{"compound": "Ag3Cu", "space_group": "Pmmn, #59", "method": "r2SCAN", "unit cell volume (8 atoms) [Å³]": 127.4}
{"compound": "LiScGeS4", "space_group": "Pnma, #62", "method": "r²SCAN+rVV10", "unit cell volume (28 atoms) [Å³]": 579.6}
{"compound": "Sc4Ga2AlBN8", "space_group": "P1, #1", "method": "PBEsol", "unit cell volume [Å³]": 171.3, "number of atoms in the cell": 16, "volume per atom [Å³]": 10.71}
{"compound": "C14 ScRu2", "method": "r²SCAN+rVV10", "unit cell volume [Å³]": 192.0, "number of atoms in the cell": 12}
{"compound": "Co2AgCu", "space_group": "R3m", "method": "EAM (force field)", "unit cell volume (hexagonal axes, Z = 3) [Å³]": 157.1}
{"compound": "Sc2Al3Si2", "space_group": "C2/m, #12", "method": "PBEsol", "unit cell volume (Z = 2) [Å³]": 233.6}
{"compound": "In4Al2B2SbAs7", "space_group": "Cm, #8", "method": "MACE-MPA-0 (machine-learned potential)", "unit cell volume (Z = 2) [Å³]": 785.7, "volume per atom [Å³]": 24.55}
{"compound": "MgFeAs", "space_group": "P4/nmm, #129", "method": "r2SCAN", "unit cell volume (Z = 2) [Å³]": 97.14}
{"compound": "MoNb5N6", "space_group": "P-6m2, #187", "method": "PET-OMat-S (machine-learned potential)", "unit cell volume [Å³]": 129.4, "number of atoms in the cell": 12, "volume per atom [Å³]": 10.78}
{"compound": "hexagonal Laves phase TaFe2", "method": "PET-OMat (a learned potential that was trained on PBE), at its own relaxed structure and not DFT's", "unit cell volume (Z = 4) [Å³]": 155.0}
{"compound": "BaSnWO6", "space_group": "P312, #149", "method": "r²SCAN+rVV10", "unit cell volume (9 atoms) [Å³]": 139.7}
{"compound": "Zr5Al4", "space_group": "P63/mcm, #193", "method": "r²SCAN+D3(BJ)-ATM", "unit cell volume (18 atoms) [Å³]": 353.4}
{"compound": "Cs4HF2Br", "space_group": "Pmmm, #47", "method": "LDA", "unit cell volume [Å³]": 241.8, "number of atoms in the cell": 8}
{"compound": "TaNbW2Te8", "space_group": "Pm, #6", "method": "PBE", "unit cell volume [Å³]": 331.1, "number of atoms in the cell": 12, "volume per atom [Å³]": 27.60}
{"compound": "Zr2HfC3", "space_group": "P-3m1", "method": "rev-vdW-DF2", "unit cell volume [Å³]": 77.13, "number of atoms in the cell": 6, "volume per atom [Å³]": 12.85}
{"compound": "BaTa2F6", "space_group": "P-31m", "method": "PET-MAD-S 1.6 (machine-learned potential)", "remark": "doubtful: it relaxed to a cell whose proportions differ from the given one's by over 8%", "unit cell volume (Z = 1) [Å³]": 130.6}